Simulation summary

r2SCAN gives Na3Cu3P2 in R-3m an enthalpy of formation of -0.41 eV/atom. r2SCAN gives HfZrNi2Pd2In2 in P-4m2 a calculated energy gap of 0.00 eV. r2SCAN gives B2 YbZn (110) (outermost layer YbZn, subsurface YbZn) a γ_surf of 0.98 J/m2. r2SCAN gives La2NiPt3Si4 in P-4m2, #115 a La 5d contribution to N(EF) in states per eV per La atom of 0.72, a La 4f contribution to N(EF) in states per eV per La atom of 0.088, a Ni 3d contribution to N(EF) in states per eV per Ni atom of 0.86, a Pt 5d contribution to N(EF) in states per eV per Pt atom of 0.27 and a Si 3p contribution to N(EF) in states per eV per Si atom of 0.39.